According to HISS, Al₃In₅Ni₄ (space group #215) has a unit cell volume of 211.3 Å³, a number of formula units Z of 1 and a volume per atom of 17.61 Å³.
At the r²SCAN+rVV10 level, Rb2Pb2Te3 (space group C2/c) shows a unit cell volume (Z = 4) of 1132 Å³.
According to rev-vdW-DF2, H₃NbSe₆Ta₂ (space group #8) has a unit cell volume (Z = 2) of 409.5 Å³ and a volume per atom of 17.06 Å³.
According to DFT (PBEsol), CuGa₃Pr₂ (space group #156) has a unit cell volume (6 atoms) of 127.9 Å³ and a volume per atom of 21.32 Å³.
According to r2SCAN meta-GGA, CrN₄RuW₂ (space group #156) has a unit cell volume (8 atoms) of 77.16 Å³.
According to r2SCAN meta-GGA, Cr₃GaGe₂Ti₃ (space group #189) has a unit cell volume of 134.6 Å³, a number of formula units Z of 1 and a volume per atom of 14.96 Å³.
According to HSE06 hybrid DFT, ordered In₀.₇₅Al₀.₂₅P (space group #121) has a unit cell volume of 387.7 Å³ and a number of atoms in the cell of 16.
At the r2SCAN meta-GGA level, InNi₄Y (space group #216) shows a unit cell volume (Z = 4) of 341.3 Å³.
At the r2SCAN meta-GGA level, Co₃Pt (space group #194) shows a unit cell volume of 193.0 Å³, a number of formula units Z of 4 and a volume per atom of 12.06 Å³.
According to r²SCAN+D3(BJ), CdHgTe2 (space group P3m1) has a unit cell volume of 138.8 Å³ and a number of formula units Z of 1.
At the r2SCAN meta-GGA level, BNi₄Sc (space group #187) shows a unit cell volume of 69.24 Å³ and a number of atoms in the cell of 6.
At the PBE+U level, Co₂O₁₂Rb₃Ta₃ (space group #189) shows a unit cell volume (Z = 1) of 314.8 Å³.
At the WC level, CsGaHSb (space group #156) shows a unit cell volume of 110.2 Å³ and a number of formula units Z of 1.
At the DFT (PBE) level, clausthalite (PbSe) shows a unit cell volume of 239.7 Å³, a number of atoms in the cell of 8 and a volume per atom of 29.96 Å³.
At the DFT (PBE) level, Al₄Co₂PtTi (space group #38) shows a unit cell volume (16 atoms) of 218.3 Å³.
At the B3LYP level, cubic BH₄Rb (space group #216) shows a unit cell volume (Z = 4) of 355.2 Å³.